compound; space group; method; result
AsGa₃P₂; P3m1; PBEsol; cell volume V (6 atoms) 125.5 Å³
fcc Ba; -; PBE; "cell volume V 257.9 Å³; number of atoms in the cell 4"
CoNiPt₂Zr₄; Pm; SG4; "cell volume V (Z = 1) 139.4 Å³; volume per atom 17.42 Å³"
O₄ScV; C2/m; r²SCAN+D3(BJ); "cell volume V 300.1 Å³; number of formula units Z 4"
Sn6H18F2N2Pd; C2/m; r²SCAN+rVV10+SOC; "cell volume V 881.0 Å³; number of atoms in the cell 58"
Mg3GaN3; R3m; HSE06; "cell volume V (hexagonal axes) 253.5 Å³; number of formula units Z 3"
Y2MnGe3; Pmm2; r2SCAN; "cell volume V (Z = 1) 125.3 Å³; volume per atom 20.88 Å³"
Sb₆Se₂Te₇; C2/m; rev-vdW-DF2; "cell volume V 946.9 Å³; number of atoms in the cell 30"